Calculated properties

Task: estimate the PBEsol result for CsRbK2Pt2Te4 (C2, No. 5).
Answer: unit cell volume 677.3 Å³ and number of formula units Z 2

Q: What does r2SCAN give for PrCu2Si2 (I4/mmm, No. 139)?
A: The unit cell volume is 166.0 Å³ and the number of atoms in the cell is 10.

Task: estimate the vdW-DF3-opt1 result for YScIn2N4 (P4/mmm, No. 123).
Answer: unit cell volume 102.7 Å³ and number of atoms in the cell 8

Task: estimate the PBEsol+D3 result for 4H-SiC.
Answer: unit cell volume 83.37 Å³, number of formula units Z 4 and volume per atom 10.42 Å³

Q: What does r2SCAN give for RhSb2 (Pa-3, No. 205)?
A: The unit cell volume is 266.4 Å³ and the number of atoms in the cell is 12.

Task: estimate the r²SCAN+rVV10 result for ZnRh2SnO6 (R3, No. 146).
Answer: unit cell volume (hexagonal axes, 30 atoms) 326.7 Å³

Task: estimate the r2SCAN result for PdGaO2 (P6_3/mmc, No. 194).
Answer: unit cell volume (8 atoms) 90.24 Å³

Task: estimate the r2SCAN result for ordered Sc0.75Ga0.25N (C2/m, No. 12).
Answer: unit cell volume (16 atoms) 176.1 Å³

Task: estimate the GFN1-xTB (tight binding) result for 3C-GaP.
Answer: unit cell volume (Z = 4) 180.2 Å³

Q: What does r2SCAN give for Zr2Co21B6 (Fm-3m, No. 225)?
A: The unit cell volume is 1172 Å³ and the number of formula units Z is 4.

Task: estimate the r²SCAN+rVV10 result for InS (C2/m, No. 12).
Answer: unit cell volume 852.2 Å³, number of formula units Z 16 and volume per atom 26.63 Å³

Task: estimate the r2SCAN result for Ta2Cr (Cmcm, No. 63).
Answer: unit cell volume (12 atoms) 190.1 Å³

Q: What does HSE06 give for Li2ZnSnS2Se2 (C2)?
A: The unit cell volume (Z = 2) is 365.4 Å³.

Task: estimate the r2SCAN result for ZrTaRu2 (Fm-3m, No. 225).
Answer: unit cell volume (16 atoms) 263.0 Å³

Q: What does PET-OMat-S (machine-learned potential) give for ZnIn2GeAs4 (I-42m, No. 121)?
A: The unit cell volume (16 atoms) is 425.0 Å³.

Q: What does r2SCAN give for HfZr3Si2Ge2 (Pm)?
A: The unit cell volume is 144.2 Å³, the number of formula units Z is 1 and the volume per atom is 18.03 Å³.